We ran GGA-PBEsol on the (100) surface of Al2GaCu5 [I4/mmm] (8.4 Å thick film) and found that its average DOS within approximately ±0.2 eV of the Fermi level is 0.320 states/eV per atom. We ran r²SCAN on SnRh7 [Fm-3m] and found that its Vzz at the Sn nucleus is 0.00 ×10²¹ V/m². We ran r2SCAN+rVV10 on CsAg2AtCl2 [P21/m] and found that its nearest-neighbour bond length d(Ag–Cl) is 2.61 Å, its nearest-neighbour bond length d(Ag–At) is 2.95 Å and its nearest-neighbour bond length d(Cs–Cl) is 3.41 Å. When the (110) surface of Co3MoTi4 [P4/mmm] (8.5 Å thick film) is calculated with EAM (force field), the surface energy is 1.7 J/m^2. We ran r²SCAN on EuGeB2O6 [R-3] and found that its electron mass m* in the basal (ab) plane is 0.63 m₀ and its conduction-band effective mass along c is 1.9 m₀. When the (100) surface of PtLa2BaO5 [P4/mbm] (La termination above 2 O) is calculated with r²SCAN, the Δz of surface La (positive away from the slab center) is -0.20 Å. When In3S4 [C2/m] is calculated with r²SCAN, the average DOS within approximately ±0.2 eV of the Fermi level is 0.159 states/eV per atom and the energy relative to the Fd-3m phase is 5.95 meV per atom. We ran r²SCAN on Mg2YSr [P4/mmm] and found that its Vzz at the Sr nucleus is 5.12 ×10²¹ V/m², its asymmetry parameter of the electric field gradient at Sr is 0.00, its absolute value of eQV_zz/h at the strontium nucleus is 37.8 MHz, its highest ν_NQR(Sr) is 6.29 MHz, its Vzz at the Y nucleus is -1.95 ×10²¹ V/m² and its asymmetry parameter of the electric field gradient at Y is 0.00. When Y2Sc2Ga2O [I4/mmm] is calculated with r²SCAN, the optical reflectivity R at 450 nm is 39 %, the optical reflectivity R at 550 nm is 50 %, the optical reflectivity R at 633 nm is 50 % and the optical reflectivity R at 650 nm is 50 %. We ran r2SCAN+U on Th2S3-type dititanium trioxide [Pnma] and found that its mean Bader charge on titanium atoms is 1.98 e and its mean Bader charge on oxygen atoms is -1.32 e. When ZnAg2SrF8 [P-1] is calculated with r²SCAN, the elastic stiffness constant C11 is 48.6 GPa, the elastic stiffness constant C12 is 41.7 GPa, the elastic stiffness constant C13 is 47.9 GPa, the elastic stiffness constant C22 is 105 GPa, the elastic stiffness constant C23 is 50.0 GPa and the elastic stiffness constant C33 is 96.1 GPa. When Mo [Im-3m] is calculated with LAK, the elastic stiffness c33 is 459 GPa, the elastic stiffness c44 is 98.2 GPa and the elastic stiffness c66 is 98.2 GPa. Experimentally, it has a C44 of 108.9 GPa (bcc, single crystal, listed beside 0 K calculations). When Ca3SrO4 [C2/m] (temperature: 300, grain: 20, mass of: Sr, mass: 54.9) is calculated with Boltzmann equation in r2SCAN+U, with Sr's mass set to 54.9, the fraction of κL due to wave-like tunneling at room temperature from the r2SCAN+U Boltzmann transport equation with one element's atomic mass altered is 4.11 %, the relative contribution of four-phonon processes to the scattering of heat-carrying modes at room temperature, from the r²SCAN+U Boltzmann transport equation with the atomic mass of one element modified is 9.4 %, the Λ50 at room temperature (phonon BTE, r2SCAN+U, mass of one element changed) is 25.9 nm, the a-axis lattice thermal conductivity at room temperature (BTE, r2SCAN+U, atomic mass of one element modified) is 10.02 W m⁻¹ K⁻¹, the lattice thermal conductivity along the b axis at room temperature (BTE, r2SCAN+U) with the atomic mass of one element modified is 11.75 W m⁻¹ K⁻¹ and the κph ∥ c (300 K, phonon BTE, r2SCAN+U, mass of one atomic species changed) is 9.06 W m⁻¹ K⁻¹. When PtCo3 [P2/m] is calculated with r²SCAN, the density is 12.79 g/cm³, the energy above the lowest-energy combination of other phases is 77 meV per atom, the cohesive energy is 5.00 eV atom⁻¹ and the electronic DOS g(EF) is 0.73 per eV per atom. We ran r²SCAN on the (111) surface of Ti3AlN [Pm-3m] (ending in N over Ti3Al) and found that its work function φ is 4.9 eV. We ran r²SCAN on SrZn4Si2 [Cmmm] and found that its elastic stiffness constant C11 is 154 GPa, its elastic stiffness constant C12 is 49.9 GPa, its elastic stiffness constant C13 is 21.6 GPa, its elastic stiffness constant C22 is 129 GPa, its elastic stiffness constant C23 is 41.5 GPa and its elastic stiffness constant C33 is 151 GPa. When 14H-carborundum [P3m1] is calculated with r²SCAN, the net magnetic moment μ is 0.0 Bohr magnetons per atom. We ran r2SCAN with HSE06 band edges on antisite barium on the bismuth sublattice (Ba_Bi) in Bi2BaB4O10 [P21/c] (reduced coordinates (0.27, 0.65, 0.63), position 4e) (remark: further charges may be stable) and found that its (0/-) level relative to the valence band maximum is 1.24 eV and its (0/-) level's depth below the conduction band minimum is 3.46 eV. We ran revTPSS on ZnRhSr [Imma] (remark: doubtful: it includes the strain energy of another functional's geometry) and found that its ΔHf is -0.2 eV atom⁻¹. When Pd2Ni2TiHf2As4 [Pm] is calculated with r2SCAN with spin–orbit coupling (remark: The undoped crystal's own electrons and holes change the coefficient by 10 μV/K or more up to 10²⁰ per cm³ at 300 K, up to 10²¹ at 600 K and up to 10²¹ at 900 K, and the second set's often at heavier doping and lower temperature too. Those values, of which some even have their sign reversed, hang on the overlap, and on giving electrons and holes the same relaxation time. r2SCAN can close a real gap. HSE06 gives these bands no gap), the number density of carriers of each sign without doping at room temperature is 1.5e+20 cm^-3, the number density of carriers of each sign without doping at 600 K is 2.9e+20 cm^-3 and the number density of carriers of each sign without doping at 900 K is 5.3e+20 cm^-3. We ran r2SCAN+rVV10 on CsMgI3 [P63/mmc] and found that its volume is 40 Å³/atom. We ran HSE on substitutional iron on the niobium site (Fe_Nb) in monoclinic yttrium orthoniobate and found that its (+/0) level relative to the valence band maximum is 0.64 eV, its (+/0) level's depth below the conduction band minimum is 4.60 eV, its (0/-) level relative to the valence band maximum is 1.43 eV, its (0/-) level's depth below the conduction band minimum is 3.80 eV, its (-/2-) level relative to the valence band maximum is 1.46 eV and its (-/2-) level's depth below the conduction band minimum is 3.78 eV. When Mn4Se5S [C2/m] is calculated with r²SCAN, the B0 is 49 GPa. When HgRu2Lu3 [P4/mmm] is calculated with r²SCAN, the absorption cross section per particle volume (C_abs/V) for a small sphere immersed in water, 400 to 700 nm is 20 μm²/μm³ and the absorption cross section per particle volume (C_abs/V) for a small sphere immersed in water, 700 to 1350 nm is 7.6 μm²/μm³.